Mg1 Pb3 S2 Se2 (R-3m, No. 166); MACE-MPA-0 (machine-learned potential); lowest ω_opt(Γ) (< 0 if imaginary) 34.66 cm^-1
CsLa2CuSe4 (Cmcm), (001) surface, ending in CsCuSe over Se, from the bulk band edges; r2SCAN+rVV10; E_vac − E_CBM 2.96 eV
Ag1 Ca2 Co3 (R-3m, No. 166); hybrid DFT (HSE06) (remark: doubtful); mean atomic volume 19.0 Å^3/atom
Fe3 Ge1 Te2 (P63/mmc, No. 194); DFT (r2SCAN); density 6.77 g/cm^3; formation energy ΔEcp relative to the most competing phases 33 meV atom⁻¹; cohesive energy of the solid 3.81 eV atom⁻¹; N(EF) 0.42 per eV per atom; vs experimental value: density = 7.3 g/cm³ (hexagonal, calculated from X-ray cell)
As3 Ga6 P2 Sb1 (Cm, No. 8), under uniaxial strain of +3% in the [001] direction; DFT (PBEsol); strain energy Es 6.667 meV atom⁻¹; uniaxial stress σ (positive in tension) 3.127 GPa
I1 Na1 O6 Pd1 (P312, No. 149); DFT (r2SCAN); energy above the convex hull 0.0 meV atom⁻¹; cohesive energy of the solid 3.31 eV atom⁻¹; density 5.01 g/cm^3; formation energy with SOC -0.697 eV atom⁻¹
Ca2 N5 W2 (C2/m, No. 12), (001) slab, film 5.7 angstroms in thickness; DFT (PBEsol) (remark: doubtful); E_vac − EF 2.60 eV
Al2 Cs26 P6 Te7 (P-3, No. 147); DFT (r2SCAN); E_form -0.86 eV atom⁻¹
Be2Zn5S5Te2 (R3m); PET-OMat-S (machine-learned potential); lowest ω_opt(Γ) (< 0 if imaginary) 25.23 cm^-1
In2 Nb1 Ti2 (C2/m, No. 12); DFT (r2SCAN) (remark: The state that began with all its spins parallel has lost its moments, and lies 6.4 meV per spin above this order in r2SCAN, which is far less than parallel spins do in the model. So its spins don't follow the model, and none of these values can be relied on); TMF 177 K; Curie–Weiss temperature -74 K; magnon bandwidth W 233 meV; slowest spin-wave velocity vsw 28 km/s
O3 Pb1 Sn1 (R-3, No. 148); DFT (r2SCAN); unit-cell parameter a 5.431 Å; density 7.131 g/cm^3; mean nearest-neighbor separation 2.106 Å; average distance between Pb and its 3 nearest neighbours 2.261 Å; vs experimental value: O3 Pb1 Sn1 (phase not stated): density = 8.1 g/cm³
FeSiB (C2/m); DFT (r2SCAN); ratio of the two largest principal plasma energies (smaller/larger) 0.48; solar absorptance αs (flat surface) 52 %; daylight transmittance at a film thickness of 10 nm 19 %; quasi-static Q_LSPR (−ε1/ε2) at 300 nm 0.00; R(300 nm) 46 %; ΔR between polarizations at 300 nm 10 points
C7H14N4O5S (P1, No. 1); r2SCAN+rVV10; electric field gradient Vzz at S 21.8 ×10²¹ V/m²; ηQ(S) 0.51; S quadrupolar coupling constant CQ (absolute value) 36.6 MHz; highest zero-field quadrupole resonance frequency of the S nuclei 19.1 MHz
Ag1 Na1 Rb2 S4 Ti1 (C222, No. 21); DFT (r2SCAN) (remark: without LO-TO splitting); ω_max(Γ) 417 cm^-1
Ba1 Cl1 Sb1 Sr1 (R3m, No. 160); DFT (r2SCAN); B0 23 GPa
CsMo2O2(PO4)(P2O7) (P2/c); r2SCAN+U; single-crystal elastic constant C46 -10.5 GPa